Crystal	Functional	Remark	Result
TiSi2(010) [Cmcm]/tetragonal AgInTe2(110)	r2SCAN+rVV10	this method failed a lab check: work of separation	work of separation 1.36 J/m²
rhombohedral BiI3(0001)/orthorhombic InS(010)	r2SCAN+rVV10	-	work of separation 0.12 J/m²; shortest distance across 3.62 Å; interface dipole -0.27 eV
cubic Ir(110)/orthorhombic Cu3Al(021)	r2SCAN+rVV10	-	work of separation 4.49 J/m²; shortest distance across 2.40 Å; contact potential 0.14 eV
cubic YPt3(111)/hexagonal WC(11-20)	r2SCAN+rVV10	-	work of separation 4.80 J/m²; shortest distance across 2.20 Å; contact potential -0.436 eV
tetragonal Pd4S(001)/cubic Dy2O3(110)	r2SCAN+rVV10	this method failed a lab check: work of separation	work of separation 1.57 J/m²
monoclinic NbSb2(20-1)/cubic Gd2O3(110)	r2SCAN+rVV10	this method failed a lab check: work of separation	work of separation 0.77 J/m²
Ta(110) on HfO2(210) (polar orthorhombic hafnia structure)	r2SCAN+rVV10	this method failed a lab check: a work of adhesion's change between two substrates	work of separation 1.88 J/m²; work of adhesion (at most twice the metal's surface energy) 1.88 J/m²; contact angle 110 degrees
hexagonal ZnO(0001)A/hexagonal MoS2(0001)	r2SCAN+rVV10	-	work of separation 0.615 J/m²; shortest distance across 2.58 Å; interface dipole 0.298 eV
cubic CeO2(110)/monoclinic ZrSe3(001)	r2SCAN+rVV10	-	work of separation 0.45 J/m²; shortest distance across 3.42 Å; interface dipole 0.03 eV
Ir(111) on Si3N4(0001) (α-silicon nitride structure)	r2SCAN+rVV10	this method failed its lab check	work of separation 1.81 J/m²; work of adhesion (at most twice the metal's surface energy) 1.81 J/m²; contact angle 112 degrees
orthorhombic AlGaN2(110) [wurtzite (10-10)]/monoclinic Ba2Bi2O5(100)	r2SCAN+rVV10	-	work of separation 1.27 J/m²; shortest distance across 1.86 Å; interface dipole 1.52 eV
Au(001) in contact with VN(001) (rock salt type)	r2SCAN+rVV10	-	work of separation 1.54 J/m²; work of adhesion (at most twice the metal's surface energy) 1.54 J/m²; contact angle 84 degrees; spacing 2.47 Å